CaMnTiN3 in Imm2 was studied in r2SCAN meta-GGA, where its total spin moment equals 0.00 μB/formula unit. SrGaGeH in P3m1 was studied in r2SCAN+rVV10, where its total moment μ_tot equals 0.00 μB per formula unit. Sc2CrB6 in Pbam was studied in r2SCAN meta-GGA, where its total magnetic moment per formula unit equals 0.00 Bohr magnetons. L12 FePd3 in Pm-3m was studied in r2SCAN meta-GGA, where its net moment equals 4.41 μB/formula unit.